First-principles data

formula, space group, theory, remark, result
SrLaAgSe2S, Cmcm, r2SCAN + SOC, -, carrier concentration n = p in the undoped material at 900 K 8.2e+14 cm^-3
CuAlTeS, I212121, HSE06 + SOC, -, carrier concentration n = p in the undoped material at 900 K 1.5e+15 cm^-3
WCu2O4, No. 2, r2SCAN + SOC, "The undoped crystal's own electrons and holes change the coefficient by 10 μV/K or more up to 10¹⁹ per cm³ at 900 K, and the second set's often at heavier doping and lower temperature too. Those values, of which some even have their sign reversed, hang on the gap, and on giving electrons and holes the same relaxation time. r2SCAN usually makes a gap too narrow. HSE06 gives these bands a gap of 2.29 eV; The holes are so heavy that they may hop rather than move in bands, which the calculation assumes", carrier concentration n = p in the undoped material at 600 K 7.7e+15 cm^-3; carrier concentration n = p in the undoped material at 900 K 7.3e+17 cm^-3
HgGeTe, No. 156, HSE06 + SOC, -, carrier concentration n = p in the undoped material at room temperature 1.4e+21 cm^-3; carrier concentration n = p in the undoped material at 600 K 1.4e+21 cm^-3; carrier concentration n = p in the undoped material at 900 K 1.5e+21 cm^-3
AlRhFeTi, No. 216, r2SCAN + SOC, "The undoped crystal's own electrons and holes change the coefficient by 10 μV/K or more up to 10¹⁹ per cm³ at 600 K and up to 10²⁰ at 900 K, and the second set's often at heavier doping and lower temperature too. Those values hang on the gap, and on giving electrons and holes the same relaxation time. HSE06 gives these bands a gap of 1.28 eV", carrier concentration n = p in the undoped material at room temperature 6.4e+16 cm^-3; carrier concentration n = p in the undoped material at 600 K 6.6e+18 cm^-3; carrier concentration n = p in the undoped material at 900 K 4.1e+19 cm^-3
PtTaS5, No. 63, r2SCAN + SOC, "The undoped crystal's own electrons and holes change the coefficient by 10 μV/K or more up to 10²⁰ per cm³ at 300 K, up to 10²¹ at 600 K and up to 10²¹ at 900 K, and the second set's often at heavier doping and lower temperature too. Those values hang on the overlap, and on giving electrons and holes the same relaxation time. r2SCAN can close a real gap. HSE06 gives these bands no gap", carrier concentration n = p in the undoped material at room temperature 2.7e+21 cm^-3; carrier concentration n = p in the undoped material at 600 K 2.8e+21 cm^-3; carrier concentration n = p in the undoped material at 900 K 2.8e+21 cm^-3
PdBaNaH3, No. 194, r2SCAN + SOC, -, carrier concentration n = p in the undoped material at 900 K 3.8e+15 cm^-3
In3AgP2Se2, No. 115, HSE06 + SOC, -, carrier concentration n = p in the undoped material at 600 K 1.9e+15 cm^-3; carrier concentration n = p in the undoped material at 900 K 8.2e+16 cm^-3
BaGe7P12, No. 148, r2SCAN + SOC, "The undoped crystal's own electrons and holes change the coefficient by 10 μV/K or more up to 10¹⁸ per cm³ at 900 K, and the second set's often at heavier doping and lower temperature too. Those values hang on the gap, and on giving electrons and holes the same relaxation time. r2SCAN usually makes a gap too narrow. HSE06 gives these bands a gap of 1.62 eV", carrier concentration n = p in the undoped material at 900 K 1.4e+17 cm^-3
Al2GeSe, No. 122, r2SCAN + SOC, -, carrier concentration n = p in the undoped material at 900 K 1.3e+16 cm^-3
MoW3Se6S2, No. 156, r2SCAN + SOC, "The undoped crystal's own electrons and holes change the coefficient by 10 μV/K or more up to 10¹⁸ per cm³ at 600 K and up to 10¹⁹ at 900 K, and the second set's often at heavier doping and lower temperature too. Those values, of which some even have their sign reversed, hang on the gap, and on giving electrons and holes the same relaxation time. r2SCAN usually makes a gap too narrow. HSE06 gives these bands a gap of 0.78 eV", carrier concentration n = p in the undoped material at room temperature 4.6e+14 cm^-3; carrier concentration n = p in the undoped material at 600 K 2.8e+17 cm^-3; carrier concentration n = p in the undoped material at 900 K 3e+18 cm^-3
BeHg3Se4, No. 121, HSE06 + SOC, -, carrier concentration n = p in the undoped material at 600 K 8.7e+15 cm^-3; carrier concentration n = p in the undoped material at 900 K 2e+17 cm^-3